DFT results

At the r²SCAN level, Hf2GaC [P63/mmc] shows an electron-phonon coupling strength of 0.29, a percentage of the electron-phonon coupling constant λ from the three lowest branches of 36 %, a superconducting T_c of 0.00 K, an anisotropic T_c of 0.11 K, an electronic heat capacity coefficient renormalised by electron-phonon coupling of 3.2 mJ/(K² mol of formula units) and a total DOS at the Fermi level (both spins) of 0.26 per eV per atom.

At the r²SCAN level, YbMg2 [P63/mmc] shows an electron-phonon coupling strength of 0.15, a percentage of the electron-phonon coupling constant λ from the three lowest branches of 16 %, a superconducting T_c of 0.00 K, an anisotropic T_c of 0.00 K, an electronic heat capacity coefficient renormalised by electron-phonon coupling of 6.0 mJ/(K² mol of formula units) and a total DOS at the Fermi level (both spins) of 0.74 per eV per atom.

According to PBEsol+SOC, AuSn [Pnma] has an electron-phonon coupling strength of 0.74, a percentage of the electron-phonon coupling constant λ from the three lowest branches of 29 %, a superconducting T_c of 2.3 K, an anisotropic T_c of 2.4 K, a McMillan T_c of 2.6 K and an Allen–Dynes T_c of 2.7 K. As measured, AuSn (B8_1, P63/mmc) has a superconducting temperature of 1.25 K.

According to r²SCAN, NdNiC2 [Amm2] has an electron-phonon coupling strength of 0.62, a percentage of the electron-phonon coupling constant λ from the three lowest branches of 34 %, a superconducting critical temperature T_c in the absence of 4f moments of 5.3 K, a superconducting transition temperature from an anisotropic calculation without 4f moments of 6.0 K, a T_c (McMillan, no 4f moments) of 6.2 K and a superconducting T_c^AD with 4f magnetism ignored of 6.4 K.

According to r²SCAN, LaRu2PN [Cmcm] has an electron-phonon coupling strength of 0.85, a percentage of the electron-phonon coupling constant λ from the three lowest branches of 26 %, a superconducting T_c of 8.2 K, an anisotropic T_c of 8.6 K, a McMillan T_c of 8.9 K and an Allen–Dynes T_c of 9.4 K.

At the r²SCAN level, CaNiGa2 [Cmcm] shows an electron-phonon coupling strength of 0.39, a percentage of the electron-phonon coupling constant λ from the three lowest branches of 31 %, a superconducting T_c of 0.23 K, an anisotropic T_c of 0.26 K, a McMillan T_c of 0.27 K and an Allen–Dynes T_c of 0.27 K.

At the r²SCAN level, TiN shows an electron-phonon coupling strength of 0.75, a percentage of the electron-phonon coupling constant λ from the three lowest branches of 77 %, a superconducting T_c of 12 K, an anisotropic T_c of 12 K, a McMillan T_c of 12 K and an Allen–Dynes T_c of 13 K. In the lab, TiN (Fm-3m) shows a superconducting temperature of 5.6 K (rock-salt (B1)).

At the PBEsol+SOC level, BaNiSn3 [I4mm] shows an electron-phonon coupling strength of 0.27, a percentage of the electron-phonon coupling constant λ from the three lowest branches of 25 %, a superconducting T_c of 0.00 K, an anisotropic T_c of 0.00 K, an electronic heat capacity coefficient renormalised by electron-phonon coupling of 5.4 mJ/(K² mol of formula units) and a total DOS at the Fermi level (both spins) of 0.36 per eV per atom.

At the r²SCAN level, tetragonal Mo5Si3 shows an electron-phonon coupling strength of 0.48, a percentage of the electron-phonon coupling constant λ from the three lowest branches of 8 %, a superconducting T_c of 1.3 K, an anisotropic T_c of 1.5 K, a McMillan T_c of 1.5 K and an Allen–Dynes T_c of 1.5 K.

According to r²SCAN, Zr6Pt7Al16 [Fm-3m] has an electron-phonon coupling strength of 0.53, a percentage of the electron-phonon coupling constant λ from the three lowest branches of 23 %, a superconducting T_c of 1.3 K, an anisotropic T_c of 1.8 K, a McMillan T_c of 1.5 K and an Allen–Dynes T_c of 1.6 K.

At the r²SCAN level, La2IrAu3Ge4 [P4mm] shows an electron-phonon coupling strength of 0.47, a percentage of the electron-phonon coupling constant λ from the three lowest branches of 22 %, a superconducting T_c of 0.51 K, an anisotropic T_c of 0.52 K, a McMillan T_c of 0.61 K and an Allen–Dynes T_c of 0.62 K.

According to r²SCAN, DyRhIn5 [P4/mmm] has an electron-phonon coupling strength of 0.31, a percentage of the electron-phonon coupling constant λ from the three lowest branches of 21 %, a superconducting critical temperature T_c in the absence of 4f moments of 0.00 K, a superconducting transition temperature from an anisotropic calculation without 4f moments of 0.00 K, an electronic heat capacity coefficient renormalised by electron-phonon coupling of 6.7 mJ/(K² mol of formula units) and a total DOS at the Fermi level (both spins) of 0.31 per eV per atom.